Compound, Space group, Functional, Result
rutile GeO2, -, MACE-MPA-0 (machine-learned potential), volume of the unit cell 58.37 Å³; number of atoms in the cell 6
BeGePSb, Cc, HISS, volume of the unit cell (Z = 4) 330.7 Å³
AcGaO3, Imma, HSE, volume of the unit cell 245.0 Å³; number of formula units Z 4
Zn2Si, Fm-3m, AM05, volume of the unit cell (12 atoms) 196.7 Å³